DFT results

- Sr4V4O11 (space group C2/m): hybrid DFT (HSE06) calculated band gap 2.35 eV
- AlN0.933Sb0.067 (space group P6_3mc), substitutionally disordered alloy: hybrid DFT (HSE06) calculated band gap 2.05 eV
- Na3Cu2O4 (space group P21/c): hybrid DFT (HSE06) calculated band gap 1.84 eV
- Cu3Ni (space group P6_3/mmc), lattice parameters set to Cu3Al values: MS-B86bl calculated band gap 0.00 eV [observed: unstrained Cu0.75Ni0.25 (alloy, Fm-3m): band gap = 0 eV (metallic, no gap)]
- CaSO4 (anhydrous calcium sulfate) (space group P2_13): DD-r2SCANH calculated band gap 10.37 eV
- BaGa3Sn (space group I4mm): hybrid DFT (HSE06) calculated band gap 0.00 eV
- ordered AlSe0.5S0.5 (space group P2_1/m): DFT (LDA) calculated band gap 1.03 eV
- V2PdSi2 (space group Immm), lattice parameters set to Ti2PdSi2 values: MS1 calculated band gap 0.00 eV
- GaAl2PAs2 (space group I-4m2), +2.4% biaxial strain in the (001) plane: PBEsol+D3 calculated band gap 1.10 eV
- KLiNb2S6 (space group R3): DD-r2SCANH calculated band gap 2.04 eV
- Mg2Zn3Se4Te (space group R3m), uniaxial [1-100] strain of -3.6%, laterally clamped: r2SCAN+D3(BJ) calculated band gap 1.04 eV
- Pb2Lu2O7 (space group Fd-3m): DD-r2SCANH with spin-orbit coupling calculated band gap 2.72 eV
- CGe2Si7 (space group R3m): AM05 calculated band gap 0.00 eV
- Ba3Hf2Se7 (space group I4/mmm): hybrid DFT (HSE06) calculated band gap 0.97 eV
- Lu2Al2GaN5 (space group R-3m), under uniaxial strain of -2.4% in the [1-100] direction: PBE0 calculated band gap 2.80 eV
- NaTmS2 (space group R-3m): hybrid DFT (HSE06) (remark: 4f levels left out) calculated band gap 3.28 eV
- YPtAl (space group P-62m): TM calculated band gap 0.00 eV
- InSbS3 (space group Cmc2_1): rev-vdW-DF2 calculated band gap 0.54 eV
- Cu4SnSb (space group P4/mmm): hybrid DFT (HSE06) calculated band gap 0.00 eV
- Ca2NiAu3Al4 (space group P-4m2): DFT (r2SCAN) calculated band gap 0.00 eV
- SrLa2ZnO5 (space group I4/mcm): HSEsol calculated band gap 4.72 eV
- YNbGe (space group P4/nmm): HISS calculated band gap 0.00 eV
- KLiSe (space group Pnma): CAM-B3LYP calculated band gap 6.30 eV
- SnSe2 (stannic selenide) (space group R-3m): r2SCAN-L calculated band gap 0.17 eV [observed: SnSe2 (P-3m1): band gap = 1.02 eV]
- Ra4SrH10 (space group R-3m): hybrid DFT (HSE06) calculated band gap 2.05 eV
- TiZr2N (space group C2/m): DFT-PBEsol calculated band gap 0.00 eV
- Zn8SeTe7 (space group Pmm2), +2.4% shear strain between [100] and [001]: TPSSh calculated band gap 1.73 eV
- AgIn5S4Se4 (space group P-42m): DD-r2SCANH calculated band gap 1.50 eV
- C4H11NO2S (space group Pmn2_1): DSH calculated band gap 10.23 eV
- Sb6O5F8 (space group P1): hybrid DFT (HSE06) calculated band gap 4.33 eV
- Sr4CaS5 (space group I4/mmm): hybrid DFT (HSE06) calculated band gap 3.41 eV
- LiNiNpS3 (space group P2_1/m): DFT (r2SCAN) calculated band gap 0.00 eV